Computed values

* trigonal Pt2Cd3 (P-3m1, trigonal): PET-OMat-S (machine-learned potential) unit cell volume (5 atoms) 102.5 Å³